DFT results

Calculations on p-type carriers in Ag2GeTeS2 (Imm2) with HSE06 + spin-orbit coupling yield a Seebeck coefficient at 600 K (doping 1e+18 per cm³) of 535 μV/K, a Seebeck coefficient at 600 K (doping 1e+19 per cm³) of 340 μV/K, a Seebeck coefficient at 600 K (doping 1e+20 per cm³) of 165 μV/K and a Seebeck coefficient at 600 K (doping 1e+21 per cm³) of 65 μV/K.
With r2SCAN meta-GGA, we obtain for Sc2MgPt2 (P4/mbm) a quadrupole coupling size (Mg) of 10.1 MHz and a highest NQR line (Mg) of 3.03 MHz.
With r2SCAN meta-GGA, we obtain for the (001) face of Ca2Zn3Ga (Cm) an adsorption energy of whole N2 in r2SCAN of -0.25 eV.
Calculations on CuScS2 (C2/m) (at 600 K) with r2SCAN meta-GGA yield a lattice thermal conductivity (a) of 1.6 W/(m K), a lattice thermal conductivity (b) of 1.9 W/(m K) and a lattice thermal conductivity (c) of 1.4 W/(m K).
With r2SCAN+rVV10, we obtain for the (101) surface of Ag2InAlSe4 (I-4) (ending in Se over In, from the bulk band edges) a surface ionization energy of 5.9 eV.
With r2SCAN meta-GGA, we obtain for SrGaH5 (Pnma) (at 300 K) a cubic forces at classical thermal displacements percent of harmonic of 22.
With r2SCAN+rVV10, we obtain for Na3La2CeS6 (C2/m) a site moments (Ce) of 0.99 μB.
Calculations on a neutral O vacancy defect in LiBaSrOsO6 (F-43m) with r2SCAN meta-GGA yield a change of the net moment by a vacancy of 2.15 μB.
Calculations on YHgIn2 (P4/mmm) with r2SCAN meta-GGA yield a field gradient Vzz (Y) of 0.31 ×10²¹ V/m², a field gradient's asymmetry (Y) of 0.00, a field gradient Vzz (In) of 13.5 ×10²¹ V/m², a field gradient's asymmetry (In) of 0.24, a quadrupole coupling size (In) of 251 MHz and a highest NQR line (In) of 41.7 MHz.
With r2SCAN shifted to the HSE06 gap, we obtain for Sr2ZnPoO6 (C2/m) a refractive index at long wavelengths of 2.21, an electronic permittivity of 4.90, a refractive index at 589 nm of 2.47, a birefringence at long wavelengths of 0.034, a birefringence at 589 nm of 0.047 and an onset of direct absorption at 1 per μm of 2.30 eV.
Calculations on migration of the Zn_Al–Vac_Al pair in zinc-blende aluminium arsenide (charge state -4) with r2SCAN meta-GGA (remark: The guest and the vacancy have formal charges of one sign, so they may repel, and be kept together only by the definition; this method missed its lab check) yield a migration barrier (in all three dimensions) of 1.77 eV.
With r2SCAN+U+rVV10, we obtain for LiTl2MoCl6 (R-3m) a band centre from the valence band top (filled shells, Cl 3p) of -2.32 eV.